We ran r2SCAN+U on V₂WO₈ [P2₁2₁2₁] and found that its unit cell volume (Z = 4) is 624.8 Å³. We ran MACE-MPA-0 (machine-learned potential) on WCo₄Pt [F4̄3m] and found that its conventional cell volume (24 atoms) is 289.8 Å³ and its volume per atom is 12.08 Å³. We ran DFT (PBEsol) on NaPt₂Al₄ [R3̄m] and found that its volume of the conventional unit cell (hexagonal axes) is 369.0 Å³, its number of formula units Z is 3 and its volume per atom is 17.57 Å³. When NiAs-type aluminium arsenide [P6₃/mmc] is calculated with PET-MAD-S 1.6 (machine-learned potential), the unit cell volume (Z = 2) is 72.86 Å³ and the volume per atom is 18.22 Å³. When AsPSe3 [P21/c] is calculated with r2SCAN+rVV10, the cell volume V is 514.4 Å³ and the number of formula units Z is 4. When W₂TiSiC₄ [P3m1] is calculated with DFT (r2SCAN), the cell volume (8 atoms) is 97.82 Å³ and the volume per atom is 12.23 Å³. We ran DFT (r2SCAN) on NaSi₂BO₆ [P4₃2₁2] and found that its volume of the unit cell (40 atoms) is 474.4 Å³. We ran DFT (PBEsol) on B₂AsSb [Pmm2] and found that its unit cell volume is 187.5 Å³, its number of formula units Z is 3 and its volume per atom is 15.62 Å³. When Sr4Rh2Au2CN [I4/mmm] is calculated with DFT (PBEsol), the conventional cell volume (Z = 2) is 433.3 Å³ and the volume per atom is 21.67 Å³. We ran r2SCAN+U on LiV4O10 [P1] and found that its unit-cell volume is 209.8 Å³ and its number of atoms in the cell is 15. We ran DFT (PBEsol) on TiInBr₆ [R3̄] and found that its volume of the conventional unit cell (hexagonal axes, Z = 3) is 663.3 Å³. We ran DFT (PBEsol) on Ta₄NbWC₃ [P3m1] and found that its unit-cell volume is 120.7 Å³ and its number of formula units Z is 1. We ran PET-MAD-S 1.6 (machine-learned potential) on InScAl₂N₄ [Pmm2] and found that its unit cell volume is 94.62 Å³ and its number of formula units Z is 1. When Ba₃RhC₃N₃ [P6₃/m] is calculated with DFT (r2SCAN), the cell volume V is 432.2 Å³ and the number of formula units Z is 2. We ran DFT (r2SCAN) on Ni₂SiS₄ [Fd3̄m] and found that its unit cell volume is 915.6 Å³ and its number of formula units Z is 8. We ran MACE-MPA-0 (machine-learned potential) on W₂IrAg [Pmmm] and found that its cell volume (4 atoms) is 62.31 Å³.